Simulation summary

Calculations on ordered CuGaTe1.5Se0.5 in C2, #5 with r2SCAN+rVV10 and r2SCAN (remark: signs depend on the cell's orientation) yield a piezoelectric matrix element e14 (stress-charge form) of -0.06 C/m2, a piezoelectric matrix element e16 (stress-charge form) of 0.08 C/m2, a piezoelectric matrix element e21 (stress-charge form) of 0.10 C/m2, a piezoelectric matrix element e22 (stress-charge form) of 0.00 C/m2, a piezoelectric matrix element e23 (stress-charge form) of -0.04 C/m2 and a piezoelectric matrix element e25 (stress-charge form) of -0.06 C/m2. With r²SCAN, we obtain for CLa2N6Si4 in Pnma, #62 (remark: has imaginary modes) a clamped-ion dielectric permittivity ε(∞) of 5.70, a refractive index (RI) of 2.39, a double refraction of 0.065, a sub-bandgap reflectance of 0.168, an electronic polarizability α_e of 23.5 Å³ per formula unit and a max. polar LO freq. of 1028 1/cm. Calculations on the (110) surface of Ca2HfO4 in P4122 with r²SCAN (remark: may be polar) yield a surface energy per unit area of 1.6 J m-2. Calculations on Ge2O8PaPu in I-4m2, #119 with r²SCAN yield an energy above hull (E_hull) of 54 meV per atom, a cohesive energy of the solid of 6.13 eV per atom, a density ρ of 7.57 g/cm³ and a heat of formation with spin-orbit effects included of -2.790 eV per atom. Calculations on substitutional In on the La site in amorphous La2O3 (avg. over sites) with HSE (remark: this method failed its lab check; a learned potential made the glass) yield a (2−/0) charge transition level above the VBM of 3.24 eV and a (2−/0) charge transition level below the CBM of 1.49 eV. With PBEsol+DMFT, we obtain for TaMoRhPt in Pmmm a maximum long-time d-shell magnetic moment in the paramagnetic phase of 0.175 Bohr magnetons, a maximum equal-time d-shell moment of 1.761 Bohr magnetons and a quasiparticle mass renormalisation of 1.111. Calculations on GeMn2O6Zn in R3, #146 with r2SCAN+U yield a Curie temperature of 88 K, a magnetic transition temperature from mean-field theory (MFT) of 144 K, a Curie-Weiss temperature θ_CW of 127 K, a width of the magnon spectrum of 40 meV, a spin-wave stiffness of 32 meV Å² and an exchange constant A of 1.0 pJ/m. With r2SCAN with spin–orbit coupling, we obtain for CoNiPt in Imm2, #44 a spin magnetization of 0.96 T.